First-principles data

1. WMoSe₃S in P6̄m2, T/K = 600: r2SCAN+rVV10 phonon thermal conductivity 22 W/(m·K), lattice thermal conductivity κ_l in the absence of isotopic disorder 24 W/(m·K), phonon thermal conductivity κ_ph in grains of size 100 nm 12 W/(m·K), lattice heat diffusivity 11 mm²/s, heat capacity at constant volume (C_v) 2.02 MJ/(m³ K), C_v-weighted anharmonic phonon linewidth as % of frequency 0.53
2. Ag2ZnSnS4 in I-4, at 300 K: DFT (r2SCAN) phonon thermal conductivity 0.82 W/(m·K), lattice thermal conductivity κ_l in the absence of isotopic disorder 0.82 W/(m·K), phonon thermal conductivity κ_ph in grains of size 100 nm 0.67 W/(m·K), lattice heat diffusivity 0.49 mm²/s, heat capacity at constant volume (C_v) 1.66 MJ/(m³ K), C_v-weighted anharmonic phonon linewidth as % of frequency 3.5
3. AuSbO₄ in Cc, T/K = 600: DFT (r2SCAN) phonon thermal conductivity 4.0 W/(m·K), lattice thermal conductivity κ_l in the absence of isotopic disorder 4.0 W/(m·K), phonon thermal conductivity κ_ph in grains of size 100 nm 3.0 W/(m·K), lattice heat diffusivity 1.3 mm²/s, heat capacity at constant volume (C_v) 3.15 MJ/(m³ K), C_v-weighted anharmonic phonon linewidth as % of frequency 3.8
4. orthorhombic lithium vanadyl phosphate, T/K = 600: r2SCAN+U κ_ph ∥ a 1.8 W/(m·K), lattice contribution to the b-axis thermal conductivity 2.9 W/(m·K), κ_L along c 2.1 W/(m·K)
5. BiRh₃O₆ in Cmmm, T/K = 300: DFT (r2SCAN) (remark: metallic, and in good metals electrons carry most of the heat; the lattice part leaves out scattering by electrons, so may be too high) κ_ph ∥ a 19 W/(m·K), lattice contribution to the b-axis thermal conductivity 18 W/(m·K), κ_L along c 20 W/(m·K)
6. SrMgB₂O₅ in P2₁/c, T/K = 600: DFT (r2SCAN) κ_ph ∥ a 1.1 W/(m·K), lattice contribution to the b-axis thermal conductivity 1.8 W/(m·K), κ_L along c 1.7 W/(m·K)
7. yttrium(III) telluride in Fddd, T/K = 600: r2SCAN+rVV10 κ_ph ∥ a 1.4 W/(m·K), lattice contribution to the b-axis thermal conductivity 1.6 W/(m·K), κ_L along c 1.4 W/(m·K)
8. MgNi₄O₈ in R3̄m, T/K = 600: r2SCAN+U phonon thermal conductivity 13 W/(m·K), lattice thermal conductivity κ_l in the absence of isotopic disorder 14 W/(m·K), phonon thermal conductivity κ_ph in grains of size 100 nm 9.1 W/(m·K), lattice heat diffusivity 3.7 mm²/s, heat capacity at constant volume (C_v) 3.63 MJ/(m³ K), C_v-weighted anharmonic phonon linewidth as % of frequency 1.3
9. SrP₂ in P2₁/c, T/K = 300: DFT (r2SCAN) phonon thermal conductivity 1.4 W/(m·K), lattice thermal conductivity κ_l in the absence of isotopic disorder 1.4 W/(m·K), phonon thermal conductivity κ_ph in grains of size 100 nm 1.1 W/(m·K), lattice heat diffusivity 0.94 mm²/s, heat capacity at constant volume (C_v) 1.53 MJ/(m³ K), C_v-weighted anharmonic phonon linewidth as % of frequency 2.9
10. CrSiF₆ in P1̄, T/K = 300: r2SCAN+U phonon thermal conductivity 4.1 W/(m·K), lattice thermal conductivity κ_l in the absence of isotopic disorder 4.1 W/(m·K), phonon thermal conductivity κ_ph in grains of size 100 nm 3.4 W/(m·K), lattice heat diffusivity 1.5 mm²/s, heat capacity at constant volume (C_v) 2.66 MJ/(m³ K), C_v-weighted anharmonic phonon linewidth as % of frequency 2.7
11. In₈As₇P in F4̄3m, T/K = 600: r2SCAN+rVV10 phonon thermal conductivity 10 W/(m·K), lattice thermal conductivity κ_l in the absence of isotopic disorder 10 W/(m·K), phonon thermal conductivity κ_ph in grains of size 100 nm 4.0 W/(m·K), lattice heat diffusivity 6.8 mm²/s, heat capacity at constant volume (C_v) 1.47 MJ/(m³ K), C_v-weighted anharmonic phonon linewidth as % of frequency 2.3
12. MnTi₂SbO₈ in Cmmm, T/K = 600: r2SCAN+U phonon thermal conductivity 5.1 W/(m·K), lattice thermal conductivity κ_l in the absence of isotopic disorder 5.1 W/(m·K), phonon thermal conductivity κ_ph in grains of size 100 nm 4.4 W/(m·K), lattice heat diffusivity 1.5 mm²/s, heat capacity at constant volume (C_v) 3.50 MJ/(m³ K), C_v-weighted anharmonic phonon linewidth as % of frequency 6.1
13. ZnMn(CO3)2 in R-3, at 300 K: r2SCAN+U κ_ph ∥ a 5.5 W/(m·K), lattice contribution to the b-axis thermal conductivity 5.5 W/(m·K), κ_L along c 5.2 W/(m·K)
14. Rb₂MoO₂S₂ in C2/c, T/K = 300: r2SCAN+rVV10 κ_ph ∥ a 0.99 W/(m·K), lattice contribution to the b-axis thermal conductivity 0.96 W/(m·K), κ_L along c 0.83 W/(m·K)
15. Cu₂CdSiTe₂Se₂ in Fmm2, T/K = 600: r2SCAN+rVV10 κ_ph ∥ a 1.6 W/(m·K), lattice contribution to the b-axis thermal conductivity 1.5 W/(m·K), κ_L along c 1.3 W/(m·K)
16. KLa₂NbO₆ in C2/m, T/K = 300: DFT (r2SCAN) κ_ph ∥ a 3.9 W/(m·K), lattice contribution to the b-axis thermal conductivity 4.6 W/(m·K), κ_L along c 3.1 W/(m·K)
17. Ba₇Ti₂Nb₄O₂₁ in R3̄m, T/K = 300: DFT (r2SCAN) phonon thermal conductivity 3.2 W/(m·K), lattice thermal conductivity κ_l in the absence of isotopic disorder 3.2 W/(m·K), phonon thermal conductivity κ_ph in grains of size 100 nm 2.5 W/(m·K), lattice heat diffusivity 1.3 mm²/s, heat capacity at constant volume (C_v) 2.38 MJ/(m³ K), C_v-weighted anharmonic phonon linewidth as % of frequency 2.3
18. Nd₂TiO₅ in Pnma, T/K = 600: DFT (r2SCAN) κ_ph ∥ a 2.4 W/(m·K), lattice contribution to the b-axis thermal conductivity 4.3 W/(m·K), κ_L along c 2.3 W/(m·K)
19. arsenic dioxide in P1̄, T/K = 600: r2SCAN+rVV10 κ_ph ∥ a 3.3 W/(m·K), lattice contribution to the b-axis thermal conductivity 1.5 W/(m·K), κ_L along c 4.2 W/(m·K)
20. MnThSe₃ in Cmcm, T/K = 300: DFT (r2SCAN) phonon thermal conductivity 1.1 W/(m·K), lattice thermal conductivity κ_l in the absence of isotopic disorder 1.1 W/(m·K), phonon thermal conductivity κ_ph in grains of size 100 nm 0.93 W/(m·K), lattice heat diffusivity 0.68 mm²/s, heat capacity at constant volume (C_v) 1.66 MJ/(m³ K), C_v-weighted anharmonic phonon linewidth as % of frequency 6.6
21. AuAl₅S₈ in F4̄3m, T/K = 300: DFT (r2SCAN) phonon thermal conductivity 2.1 W/(m·K), lattice thermal conductivity κ_l in the absence of isotopic disorder 2.1 W/(m·K), phonon thermal conductivity κ_ph in grains of size 100 nm 1.9 W/(m·K), lattice heat diffusivity 1.1 mm²/s, heat capacity at constant volume (C_v) 1.94 MJ/(m³ K), C_v-weighted anharmonic phonon linewidth as % of frequency 2.7
22. Ba₂(BO₃)Br in P3̄m1, T/K = 300: DFT (r2SCAN) κ_ph ∥ a 2.2 W/(m·K), lattice contribution to the b-axis thermal conductivity 2.2 W/(m·K), κ_L along c 1.1 W/(m·K)
23. LiMnFeO₄ in Imma, T/K = 300: r2SCAN+U phonon thermal conductivity 20 W/(m·K), lattice thermal conductivity κ_l in the absence of isotopic disorder 20 W/(m·K), phonon thermal conductivity κ_ph in grains of size 100 nm 9.8 W/(m·K), lattice heat diffusivity 6.6 mm²/s, heat capacity at constant volume (C_v) 2.98 MJ/(m³ K), C_v-weighted anharmonic phonon linewidth as % of frequency 1.1
24. La₂ZnPdO₆ in P2₁/c, T/K = 300: DFT (r2SCAN) phonon thermal conductivity 3.9 W/(m·K), lattice thermal conductivity κ_l in the absence of isotopic disorder 3.9 W/(m·K), phonon thermal conductivity κ_ph in grains of size 100 nm 2.8 W/(m·K), lattice heat diffusivity 1.4 mm²/s, heat capacity at constant volume (C_v) 2.72 MJ/(m³ K), C_v-weighted anharmonic phonon linewidth as % of frequency 2.8